Calculated properties

VMoO$_{5}$ (P4/n), structure optimized with r2SCAN+rVV10+U by r2SCAN0 → computed bandgap energy 4.4 eV [experimental value: optical gap = 0.9 eV (direct allowed extrapolation, lower of two edges, photoacoustic spectroscopy)]
chalcopyrite CuGaSe$_{2}$ (I$\bar{4}$2d), at the r2SCAN geometry by DD-RSH-CAM with spin-orbit coupling → computed bandgap energy 1.8 eV [experimental value: band gap = 1.7 eV (chalcopyrite)]
Sr$_{2}$CuZn$_{7}$ (P$\bar{4}$m2) by r2SCAN meta-GGA → Sr-4d N(E$_{F}$) per eV per Sr atom 0.91, Cu-3d N(E$_{F}$) per eV per Cu atom 0.078, Zn-3d N(E$_{F}$) per eV per Zn atom 0.007
HfO$_{2}$ (010) (Pbca) on trigonal La$_{2}$O$_{3}$ (01$\bar{1}$1) by r2SCAN+rVV10 with HSE06 band edges → valence-band edge of HfO$_{2}$ above that of La$_{2}$O$_{3}$ -0.895 eV, conduction-band edge of HfO$_{2}$ above that of La$_{2}$O$_{3}$ -0.159 eV
SrAcTcN$_{4}$ (P2$_{1}$/m) by r2SCAN meta-GGA → E_above_hull 0.0 meV atom⁻¹, cohesive energy per atom 5.31 eV/atom, mass density 6.15 g/cm3, heat of formation with spin-orbit effects included -0.922 eV/atom
rubidium chloroplatinate (Fm-3m), Cl-site vacancy by r2SCAN+rVV10 with HSE06 band edges → zero-phonon energy for electron capture at a centre of charge +1 2.06 eV, reorganization energy for electron capture by the q = +1 defect 0.65 eV, average phonon energy ⟨ħω⟩ for electron trapping at a defect of charge +1 35 meV, lower bound on the Huang–Rhys factor S for electron capture in charge state +1 18.7, classical energy barrier to non-radiative electron capture by the defect in charge state +1 0.78 eV, vertical emission energy for radiative electron capture by the +1 state 1.42 eV
4H-AlN, nitrogen vacancy defect (Vac$_\text{N}$), 2a site at (0, 0, 0.31) by HSE06 hybrid DFT → charge-state transition level (+3/+2) referenced to the VBM 0.73 eV, charge-state transition level (+3/+2) under the CBM 4.58 eV, charge-state transition level (+2/+1) referenced to the VBM 0.94 eV, charge-state transition level (+2/+1) under the CBM 4.36 eV, charge-state transition level (+1/0) referenced to the VBM 4.12 eV, charge-state transition level (+1/0) under the CBM 1.18 eV
TiSnO$_{4}$ (Cm), titanium vacancy defect (Vac$_\text{Ti}$), Wyck. 2a, frac. coords. 0 0 0, most defect-favoring growth limit by r2SCAN with HSE06 band edges → formation energy E$_{f}$ of the defect with charge +2 for a Fermi level at the top of the valence band 5.59 eV, formation energy E$_{f}$ of the defect with charge +1 for a Fermi level at the top of the valence band 5.94 eV, formation energy E$_{f}$ of the defect with charge 0 for a Fermi level at the top of the valence band 7.06 eV, formation energy E$_{f}$ of the defect with charge -1 for a Fermi level at the top of the valence band 8.27 eV, formation energy E$_{f}$ of the defect with charge -3 for a Fermi level at the top of the valence band 11.03 eV, formation energy E$_{f}$ of the defect with charge -4 for a Fermi level at the top of the valence band 12.47 eV
TlAuPuSe$_{3}$ (Cmcm) by r2SCAN+rVV10 → magnitude of the Pu spin magnetic moment with spin-orbit coupling 4.09 μ_B, net spin magnetic moment including spin–orbit interaction 3.86 μB per formula unit
AcI$_{3}$(20$\bar{1}$) surface (P2$_{1}$/m) by r2SCAN+rVV10 → specific surface energy 0.2 J/m2
Ti$_{3}$VIn$_{2}$ (P4/mmm), at p = 10 GPa by r2SCAN meta-GGA → unit-cell parameter a 3.141 angstrom, c lattice constant 9.979 angstrom, mass density 7.153 g/cm3, mean nearest-neighbour distance 2.737 angstrom, average V-site bond length (8 nearest neighbors) 2.613 angstrom
monoclinic Y$_{2}$WO$_{6}$ by HSE06 hybrid DFT → electronic part of the relative permittivity (ε$_{el}$) 4.22, optical refractive index 2.05, optical birefringence 0.085, below-gap reflectance 0.119, electronic dipole polarizability 13.8 Å³ per formula unit